First-principles data

- BaPdSb3 (space group Cmcm): r2SCAN+rVV10 average QTAIM charge of Ba 1.32 e, average QTAIM charge of Pd -0.62 e, average QTAIM charge of Sb -0.23 e
- Ti3Pd2Zn3 (space group Immm): r2SCAN average QTAIM charge of Ti 1.15 e, average QTAIM charge of Pd -0.78 e, average QTAIM charge of Zn -0.63 e